Computed values

Compound	Symmetry	Theory	Spin magnetization μ₀M [T]
C15 NbCo2	-	r2SCAN+SOC	1.00
tetragonal MnIrZn2	I4/mmm	r2SCAN+SOC	0.90
tetragonal LiCdWF8	I-4	r2SCAN+SOC	0.09
tetragonal ScMnCoGe2	I-4m2	r2SCAN+SOC	0.60
tetragonal MnRhZn2	I4/mmm	r2SCAN+SOC	0.91
orthorhombic Hf2VFeAl2	Amm2	r2SCAN+SOC	0.19
Ni2Pd6Au	C2/m	r2SCAN+SOC	0.32
tetragonal BiSnMoO6	P4_2nm	r2SCAN+SOC	0.10
rhombohedral Ta2FeCo3	R-3m	r2SCAN+SOC	1.09
monoclinic CuMg2V2O8	P2_1/c	r2SCAN+SOC	0.08
monoclinic Co2Ir	C2/m	r2SCAN+SOC	1.43
rhombohedral Sc4CoNi2Rh	R-3m	r2SCAN+SOC	0.16
orthorhombic CoIrSi	Pnma	r2SCAN+SOC	0.44
orthorhombic vanadium dioxide (VO2)	Pca2_1	r2SCAN+SOC	0.40
orthorhombic Mn3CoRu2As3	Amm2	r2SCAN+SOC	1.05
tetragonal VNi12Sb3	P4/mmm	r2SCAN+SOC	0.09